crystal  space group  system  method  remark  result
Hf3Zr3ZnBi2  P-62m  -  DFT-r2SCAN  metallic, and in good metals electrons carry most of the heat  bulk over shear modulus 1.80; longitudinal sound speed 4.26 km/s; transverse sound speed 2.41 km/s; mean sound speed 2.68 km/s; Debye temperature 283 K; minimum lattice thermal conductivity 0.64 W/(m K)
Cs₂CuSe₂  C2/m  -  r²SCAN+rVV10  -  formation energy -0.94 eV per atom
VCr₂C  Cmcm  dilute Cu impurity  DFT-r2SCAN  it replaces V  heat of solution at saturation 0.70 eV; change of volume -0.3 Å³ per solute atom
LiAlGe₂Si₅As₂  C2/m  -  DFT-r2SCAN  -  shear modulus 36 GPa; Young's modulus 92 GPa